Computed values

Calculations on Lu4Se5 (space group I4/m) with r2SCAN yield a least plasma energy over polarisations of 3.72 eV, a share of sunlight that a flat surface absorbs of 58 % and a transmittance of daylight through a film 200 nm thick of 18 %. Calculations on KNb2O5 (space group I-4m2) (wavelength: 633, thickness: 10) with PBEsol yield a least plasma energy over polarisations of 0.18 eV, a ratio of the second-greatest to the greatest of the three principal plasma energies of 1, a width of the clear window above the lowest plasmon of 1.18 eV, a reflectance at 633 nm of 11 %, a plasmonic quality −ε1/ε2 at 633 nm of 0.00 and a lightness L* of 43. With PBEsol, we obtain for In3 Mg1 Pd5 Si1 (space group R3m) (wavelength: 800, thickness: 10) a least plasma energy over polarisations of 5.50 eV, a ratio of the second-greatest to the greatest of the three principal plasma energies of 1, a reflectance at 800 nm of 76 %, a plasmonic quality −ε1/ε2 at 800 nm of 1.47, a lightness L* of 74 and a redness a* of 4. Calculations on niobium tetratelluride (NbTe₄) (space group P4/mcc) (wavelength: 633, thickness: 10) with r2SCAN yield a least plasma energy over polarisations of 1.91 eV, a width of the clear window above the lowest plasmon of 0.06 eV, a reflectance at 633 nm of 43 %, a plasmonic quality −ε1/ε2 at 633 nm of 0.00, a lightness L* of 72 and a redness a* of -1. With PBEsol, we obtain for Lu2 Pt1 Rh3 (space group R3̄m) (wavelength: 633, thickness: 10) a least plasma energy over polarisations of 3.78 eV, a reflectance at 633 nm of 62 %, a plasmonic quality −ε1/ε2 at 633 nm of 0.15, a lightness L* of 83, a redness a* of 0.00 and a yellowness b* of 2. With r2SCAN, we obtain for Na20 P3 Sr6 (space group P3̄) (wavelength: 633, thickness: 10) a least plasma energy over polarisations of 1.01 eV, a ratio of the second-greatest to the greatest of the three principal plasma energies of 1, a width of the clear window above the lowest plasmon of 0.00 eV, a reflectance at 633 nm of 83 %, a plasmonic quality −ε1/ε2 at 633 nm of 4.06 and a lightness L* of 85. Calculations on sodium auride (NaAu) (space group Pm3̄m) with r2SCAN yield a least plasma energy over polarisations of 4.55 eV, a share of sunlight that a flat surface absorbs of 45 %, a plasmonic quality −ε1/ε2 at 555 nm of 0.00, a reflectance at 555 nm of 56 %, a transmittance of daylight through a film 10 nm thick of 15 % and a contrast of the reflectance between polarisations at 555 nm of 0 points. Calculations on Li2Zr5Se8 (space group C2/m) with r2SCAN yield a least plasma energy over polarisations of 2.73 eV, a share of sunlight that a flat surface absorbs of 54 %, a plasmonic quality −ε1/ε2 at 633 nm of 0.00, a reflectance at 633 nm of 21 %, a transmittance of daylight through a film 10 nm thick of 68 % and a contrast of the reflectance between polarisations at 633 nm of 7 points. With PBEsol, we obtain for Li9Hg (space group R-3m) (wavelength: 555, thickness: 10) a least plasma energy over polarisations of 5.28 eV, a ratio of the second-greatest to the greatest of the three principal plasma energies of 1, a reflectance at 555 nm of 91 %, a plasmonic quality −ε1/ε2 at 555 nm of 6.20, a lightness L* of 96 and a redness a* of -4. Calculations on Ca3 Hg2 (space group P4/mbm) with r2SCAN yield a least plasma energy over polarisations of 3.90 eV, a share of sunlight that a flat surface absorbs of 26 %, a plasmonic quality −ε1/ε2 at 633 nm of 1.51, a reflectance at 633 nm of 76 % and a transmittance of daylight through a film 10 nm thick of 46 %. Calculations on fluorite-type copper dialuminide (space group Fm3̄m) with r2SCAN yield a least plasma energy over polarisations of 8.18 eV, a share of sunlight that a flat surface absorbs of 29 %, a plasmonic quality −ε1/ε2 at 555 nm of 0.00, a reflectance at 555 nm of 32 %, a transmittance of daylight through a film 10 nm thick of 45 % and a contrast of the reflectance between polarisations at 555 nm of 0 points. Calculations on Li2PdCl5 (space group C2/m) with r²SCAN+rVV10 yield a least plasma energy over polarisations of 0.10 eV, a share of sunlight that a flat surface absorbs of 64 %, a plasmonic quality −ε1/ε2 at 633 nm of 0.00, a reflectance at 633 nm of 34 % and a share of daylight that a film 10 nm thick passes of 73 %. With r²SCAN+rVV10, we obtain for Bi1 F4 (space group I4/mmm) a least plasma energy over polarisations of 0.43 eV, a share of sunlight that a flat surface absorbs of 58 %, a plasmonic quality −ε1/ε2 at 633 nm of 0.00 and a reflectance at 633 nm of 46 %. Calculations on kuramite Cu₃SnS₄ with r2SCAN yield a least plasma energy over polarisations of 2.90 eV, a share of sunlight that a flat surface absorbs of 69 % and a transmittance of daylight through a film 200 nm thick of 2 %. Calculations on Ca1 Te7 Y2 (space group Cmmm) with r²SCAN+rVV10 yield a least plasma energy over polarisations of 0.71 eV, a share of sunlight that a flat surface absorbs of 45 %, a plasmonic quality −ε1/ε2 at 555 nm of 0.19, a reflectance at 555 nm of 59 % and a contrast of the reflectance between polarisations at 555 nm of 49 points. With PBEsol, we obtain for Ir1 Mg1 Sn1 (space group F4̄3m) (wavelength: 633, thickness: 10) a least plasma energy over polarisations of 6.53 eV, a ratio of the second-greatest to the greatest of the three principal plasma energies of 1, a reflectance at 633 nm of 62 %, a plasmonic quality −ε1/ε2 at 633 nm of 0.62, a lightness L* of 81 and a redness a* of 2. Calculations on SrCuSi (space group P63/mmc) with r2SCAN yield a least plasma energy over polarisations of 1.00 eV, a share of sunlight that a flat surface absorbs of 39 %, a plasmonic quality −ε1/ε2 at 555 nm of 0.42, a reflectance at 555 nm of 67 % and a contrast of the reflectance between polarisations at 555 nm of 39 points. Calculations on Ag2 Ge1 Li1 (space group Fm3̄m) with r2SCAN yield a least plasma energy over polarisations of 6.73 eV, a share of sunlight that a flat surface absorbs of 33 %, a plasmonic quality −ε1/ε2 at 250 nm of 0.53, a reflectance at 250 nm of 50 % and a transmittance of daylight through a film 10 nm thick of 53 %. With r2SCAN, we obtain for CuAu-type NaBi a least plasma energy over polarisations of 3.24 eV, a share of sunlight that a flat surface absorbs of 26 %, a plasmonic quality −ε1/ε2 at 1550 nm of 7.14, a reflectance at 1550 nm of 94 %, a contrast of the reflectance between polarisations at 1550 nm of 11 points and a ratio of the second-greatest to the greatest of the three principal plasma energies of 1. Calculations on Al3 Au1 Pt1 (space group P3m1) (wavelength: 633, thickness: 10) with r²SCAN+rVV10 yield a least plasma energy over polarisations of 4.08 eV, a reflectance at 633 nm of 46 %, a plasmonic quality −ε1/ε2 at 633 nm of 0.00, a lightness L* of 76, a redness a* of -3 and a yellowness b* of 1. With PBEsol, we obtain for C6 Pt1 Si1 Sr2 (space group P6̄m2) (wavelength: 800, thickness: 10) a least plasma energy over polarisations of 0.92 eV, a reflectance at 800 nm of 59 %, a plasmonic quality −ε1/ε2 at 800 nm of 0.56, a lightness L* of 79, a redness a* of -4 and a yellowness b* of 32. With r²SCAN+rVV10, we obtain for Br1 C1 Th1 (space group C2/m) a least plasma energy over polarisations of 0.15 eV, a share of sunlight that a flat surface absorbs of 63 %, a plasmonic quality −ε1/ε2 at 633 nm of 0.00, a reflectance at 633 nm of 29 %, a transmittance of daylight through a film 10 nm thick of 58 % and a contrast of the reflectance between polarisations at 633 nm of 13 points. With r²SCAN+rVV10, we obtain for CaTl5PbH (space group P4/nmm) (wavelength: 633, thickness: 10) a least plasma energy over polarisations of 0.56 eV, a reflectance at 633 nm of 74 %, a plasmonic quality −ε1/ε2 at 633 nm of 1.08, a lightness L* of 88, a redness a* of 1 and a yellowness b* of 2. With PBEsol, we obtain for Pd4ZnAl3 (space group R-3m) (wavelength: 633, thickness: 10) a least plasma energy over polarisations of 7.35 eV, a reflectance at 633 nm of 79 %, a plasmonic quality −ε1/ε2 at 633 nm of 2.61, a lightness L* of 78, a redness a* of 14 and a yellowness b* of 38. With r2SCAN, we obtain for Hf3 S6 Y1 (space group C2/m) a least plasma energy over polarisations of 2.61 eV, a share of sunlight that a flat surface absorbs of 58 %, a plasmonic quality −ε1/ε2 at 633 nm of 0.00, a reflectance at 633 nm of 23 %, a transmittance of daylight through a film 10 nm thick of 72 % and a contrast of the reflectance between polarisations at 633 nm of 13 points. With PBEsol, we obtain for Tl2Ba2CuO6 (space group I4/mmm) (wavelength: 633, thickness: 200) a least plasma energy over polarisations of 0.34 eV, a width of the clear window above the lowest plasmon of 0.56 eV, a reflectance at 633 nm of 20 %, a plasmonic quality −ε1/ε2 at 633 nm of 0.00, a lightness L* of 52 and a redness a* of 3. Calculations on Ca1 Sn1 (space group Cmcm) with r2SCAN yield a least plasma energy over polarisations of 2.29 eV, a share of sunlight that a flat surface absorbs of 59 %, a plasmonic quality −ε1/ε2 at 532 nm of 0.00, a reflectance at 532 nm of 46 %, a transmittance of daylight through a film 10 nm thick of 23 % and a contrast of the reflectance between polarisations at 532 nm of 28 points. Calculations on Ti₂CdC MAX phase (wavelength: 800, thickness: 10) with PBEsol yield a least plasma energy over polarisations of 2.16 eV, a ratio of the second-greatest to the greatest of the three principal plasma energies of 1, a reflectance at 800 nm of 54 %, a plasmonic quality −ε1/ε2 at 800 nm of 0.00, a lightness L* of 71 and a redness a* of -1. Calculations on C1 F4 N1 Ti4 (space group P2/m) with r²SCAN+rVV10 yield a least plasma energy over polarisations of 0.18 eV, a share of sunlight that a flat surface absorbs of 43 %, a plasmonic quality −ε1/ε2 at 633 nm of 0.00 and a reflectance at 633 nm of 54 %. With r2SCAN, we obtain for Au3 Rb1 (space group P6̄2m) a least plasma energy over polarisations of 2.51 eV, a share of sunlight that a flat surface absorbs of 38 %, a plasmonic quality −ε1/ε2 at 555 nm of 1.48, a reflectance at 555 nm of 53 % and a contrast of the reflectance between polarisations at 555 nm of 68 points. Calculations on Ba2 Cu3 K1 P3 (space group P6̄m2) (wavelength: 633, thickness: 10) with PBEsol yield a least plasma energy over polarisations of 0.11 eV, a reflectance at 633 nm of 32 %, a plasmonic quality −ε1/ε2 at 633 nm of 0.00, a lightness L* of 59, a redness a* of 7 and a yellowness b* of -2. Calculations on Ac2 Ra1 S3 Te3 (space group C2/m) with r²SCAN+rVV10 yield a least plasma energy over polarisations of 0.12 eV, a share of sunlight that a flat surface absorbs of 42 %, a plasmonic quality −ε1/ε2 at 1064 nm of 6.57, a reflectance at 1064 nm of 71 %, a transmittance of daylight through a film 10 nm thick of 89 % and a contrast of the reflectance between polarisations at 1064 nm of 74 points.